First-principles data

## Au4In3 (space group I4/mmm)
r²SCAN results
ρ$_{calc}$: 13.2 g cm⁻³

## Fe$_4$Ni$_3$ (space group P$\bar{1}$, #2)
r²SCAN results
ρ$_{calc}$: 8.39 g cm⁻³

## RhCu$_6$ (space group R$\bar{3}$m, #166)
r²SCAN results
remark: elastically unstable
ρ$_{calc}$: 9.67 g cm⁻³

## Fe$_3$Co$_5$ (space group Cmmm, #65)
r²SCAN results
ρ$_{calc}$: 8.49 g cm⁻³
energy relative to the most stable decomposition products: 15 meV atom⁻¹
E$_{coh}$ per atom: 4.85 eV atom⁻¹
density of states at the Fermi level: 0.68 per eV per atom

## Hf$_3$Pt$_4$Sb$_4$ (space group P$\bar{4}$3m, #215)
r²SCAN results
ρ$_{calc}$: 11.84 g cm⁻³
energy relative to the most stable decomposition products: 35 meV atom⁻¹
E$_{coh}$ per atom: 5.65 eV atom⁻¹

## BiGaO$_3$ (space group Cm, #8)
r²SCAN results
remark: elastically unstable
ρ$_{calc}$: 8.33 g cm⁻³

## 3R beta-In$_2$Se$_3$
r2SCAN+rVV10 results
ρ$_{calc}$: 6.10 g cm⁻³
E$_{coh}$ per atom: 3.34 eV atom⁻¹
experiment: In2Se3 (hexagonal): density = 5.8 g/cm³ (298 K); In2Se3 (phase not stated): cohesive energy = 3.05 eV per atom (heats of formation)

## B$_2$AsP (space group I$\bar{4}$2d, #122)
r²SCAN results
ρ$_{calc}$: 4.19 g cm⁻³
energy relative to the most stable decomposition products: 17 meV atom⁻¹
E$_{coh}$ per atom: 4.95 eV atom⁻¹

## HfReSn$_2$S$_8$ (space group C2/m, #12)
r²SCAN results
ρ$_{calc}$: 5.161 g cm⁻³
mean distance to the closest neighbouring atom: 2.461 Å
lattice parameter a: 12.59 Å
lattice parameter b: 7.451 Å
lattice parameter c: 7.008 Å
β (conventional cell): 122.8 degrees

## amorphous In44Sn28Al21Ga7 oxide
r2SCAN+rVV10 results
remark: a learned potential made the glass
volumetric mass density: 6.104 g cm⁻³
tensile modulus: 127.462 GPa
⟨CN_cation⟩: 5.496
mean bond distance: 2.058 Å
ΔE$_f$: -2.072 eV atom⁻¹

## Ga$_3$O$_4$ (space group P2$_1$/c, #14)
r²SCAN results
ρ$_{calc}$: 4.49 g cm⁻³
energy relative to the most stable decomposition products: 107 meV atom⁻¹
E$_{coh}$ per atom: 4.73 eV atom⁻¹

## Co$_2$PtCu$_4$ (space group Imm2, #44)
GGA-PBEsol results
ρ$_{calc}$: 11.46 g cm⁻³
mean distance to the closest neighbouring atom: 2.493 Å
lattice parameter a: 2.580 Å
lattice parameter b: 3.572 Å
lattice parameter c: 17.83 Å
avg. NN distance at the Cu site (12 neighbors): 2.543 Å

## Ni$_3$V$_2$O$_6$ (space group C2/m, #12)
r²SCAN results
ρ$_{calc}$: 5.77 g cm⁻³
energy relative to the most stable decomposition products: 121 meV atom⁻¹
E$_{coh}$ per atom: 5.43 eV atom⁻¹

## CsSbO$_2$ (space group C2/c, #15)
r²SCAN results
ρ$_{calc}$: 4.94 g cm⁻³
energy relative to the most stable decomposition products: -37 meV atom⁻¹
E$_{coh}$ per atom: 3.86 eV atom⁻¹

## YLaAl$_2$Si$_2$ (space group P$\bar{3}$m1, #164)
r²SCAN results
ρ$_{calc}$: 4.319 g cm⁻³
mean distance to the closest neighbouring atom: 2.675 Å
lattice parameter a: 4.189 Å
lattice parameter c: 8.550 Å
avg. NN distance at the Y site (12 neighbors): 3.156 Å

## amorphous Ge18Te58Se24
r2SCAN+rVV10 results
remark: a learned potential made the glass
volumetric mass density: 5.094 g cm⁻³
tensile modulus: 16.856 GPa
mean coordination number: 2.420
mean bond distance: 2.603 Å
ΔE$_f$: -0.002 eV atom⁻¹

## Si$_{0.9}$Al$_{0.1}$O$_{1.95}$ glass
r2SCAN+rVV10 results
remark: a learned potential made the glass
density d: 2.28 g cm⁻³

## K3Mn5Al2Ge2O18 (space group P1)
r2SCAN+rVV10 results
ρ$_{calc}$: 3.63 g cm⁻³
energy relative to the most stable decomposition products: 49 meV atom⁻¹
E$_{coh}$ per atom: 5.17 eV atom⁻¹

## Pt$_3$AuInBi$_2$Te (space group P3m1, #156)
r²SCAN results
ρ$_{calc}$: 13.19 g cm⁻³
energy relative to the most stable decomposition products: 88 meV atom⁻¹
E$_{coh}$ per atom: 4.00 eV atom⁻¹
density of states at the Fermi level: 0.47 per eV per atom

## Sb$_{0.1}$Te$_{0.9}$ glass
r2SCAN+rVV10 results
remark: a learned potential made the glass
density d: 5.78 g cm⁻³

## Zr$_3$SeS$_4$ (space group R$\bar{3}$m, #166)
r²SCAN results
ρ$_{calc}$: 4.51 g cm⁻³
energy relative to the most stable decomposition products: 5 meV atom⁻¹
E$_{coh}$ per atom: 5.72 eV atom⁻¹
density of states at the Fermi level: 0.34 per eV per atom

## Al2Hf3N5 (space group P3m1)
r²SCAN results
ρ$_{calc}$: 9.67 g cm⁻³
energy relative to the most stable decomposition products: 186 meV atom⁻¹
E$_{coh}$ per atom: 6.64 eV atom⁻¹
density of states at the Fermi level: 0.26 per eV per atom

## amorphous Co75P13Fe12
r²SCAN results
remark: a learned potential made the glass
volumetric mass density: 8.230 g cm⁻³
mean coordination number: 12.29
mean bond distance: 2.500 Å
ΔE$_f$: -0.039 eV atom⁻¹

## La2AlWN5 (space group Imm2)
r²SCAN results
ρ$_{calc}$: 7.14 g cm⁻³
energy relative to the most stable decomposition products: 181 meV atom⁻¹
E$_{coh}$ per atom: 6.10 eV atom⁻¹

## anatase-type ZrO$_2$ (space group I4$_1$/amd, #141)
r²SCAN results
ρ$_{calc}$: 4.75 g cm⁻³
energy relative to the most stable decomposition products: 48 meV atom⁻¹
E$_{coh}$ per atom: 7.48 eV atom⁻¹
experiment: ZrO2 (monoclinic, P21/c): cohesive energy = 7.562 eV per atom (0 K); ZrO2 (phase not stated): density = 5.76 g/cm³

## V$_5$Mn (space group Cmmm, #65)
r²SCAN results
ρ$_{calc}$: 6.57 g cm⁻³

## ordered Si$_{0.5}$Ge$_{0.5}$S (space group C2, #5)
HSE06+D3 results
ρ$_{calc}$: 2.684 g cm⁻³
mean distance to the closest neighbouring atom: 2.186 Å
mean bond length at the Si site for 4-fold coordination: 2.285 Å
mean bond length at the Ge site for 4-fold coordination: 2.317 Å

## CdAuS$_2$ (space group C2/m, #12)
r²SCAN results
ρ$_{calc}$: 6.91 g cm⁻³
energy relative to the most stable decomposition products: 122 meV atom⁻¹
E$_{coh}$ per atom: 2.95 eV atom⁻¹

## AgSn4Se5 (space group I4/m)
r2SCAN+rVV10 results
ρ$_{calc}$: 6.46 g cm⁻³
energy relative to the most stable decomposition products: 35 meV atom⁻¹
E$_{coh}$ per atom: 3.45 eV atom⁻¹
density of states at the Fermi level: 0.29 per eV per atom

## Si$_{0.63}$Y$_{0.37}$O$_x$N$_y$ glass (N/(N+O) = 0.16)
a learned potential results
volumetric mass density: 3.572 g cm⁻³
atomic number density ρ$_0$: 74.942 atoms/nm³
⟨CN_cation⟩: 4.953

## NiMnFeO4 (space group Imma)
r2SCAN+U results
ρ$_{calc}$: 5.32 g cm⁻³

## Si$_{0.63}$Al$_{0.22}$La$_{0.15}$O$_x$N$_y$ glass (N/(N+O) = 0.24)
r2SCAN+rVV10 results
remark: a learned potential made the glass
volumetric mass density: 3.371 g cm⁻³
tensile modulus: 106.212 GPa
⟨CN_cation⟩: 4.485
mean bond distance: 1.907 Å
ΔE$_f$: -2.646 eV atom⁻¹